Calculated properties

- rhombohedral LiTaO₂ in R3m, start: r²SCAN, carriers: holes: G₀W₀@r2SCAN, with spin-orbit coupling where it matters, at 300 K G0W0 hole density-of-states effective mass 0.63 m0
- triclinic Hf₇TiO₁₆ in P1: G₀W₀@r2SCAN, with spin-orbit coupling where it matters, at 300 K G0W0 hole density-of-states effective mass 3.05 m0